compound; space group; method; remark; result
BaTa2O6; P-31m; HSE06; -; conventional cell volume (Z = 1) 141.0 Å³
Sc2S2Se; Immm, no. 71; PBEsol; -; conventional cell volume (Z = 2) 219.7 Å³
MgCoO2; P4/mmm; r2SCAN; not the ground state; "conventional cell volume (4 atoms) 37.43 Å³; volume per atom 9.358 Å³"
Ti2VMoSi4; Pmm2; PBE; -; conventional cell volume (Z = 1) 115.6 Å³
Cd4Hg2SSe5; P1; PBE; -; "conventional cell volume 353.0 Å³; number of formula units Z 1"
WRu5; P-62m, no. 189; HSE06; -; "conventional cell volume 81.74 Å³; number of formula units Z 1"
ScTiHf2Pd12; I4/mmm, no. 139; mBEEF; -; "conventional cell volume 487.1 Å³; number of formula units Z 2; volume per atom 15.22 Å³"
Be3P2; I41/acd; r2SCAN; -; "conventional cell volume 2115 Å³; number of formula units Z 32"
Tl4SrTeSe2; I4/mcm, no. 140; r²SCAN+rVV10; -; "conventional cell volume (32 atoms) 975.0 Å³; volume per atom 30.47 Å³"
CsCuS6; P-1, no. 2; B3LYP; it relaxed far from the starting structure; "conventional cell volume 1444 Å³; number of formula units Z 4; volume per atom 45.13 Å³"
silver pyrosulfate (Ag2S2O7); C2/c, no. 15; r²SCAN+rVV10; -; conventional cell volume (44 atoms) 545.6 Å³
Ti2Nb2CoAl7; Imm2, no. 44; r2SCAN; -; "conventional cell volume 369.1 Å³; number of atoms in the cell 24; volume per atom 15.38 Å³"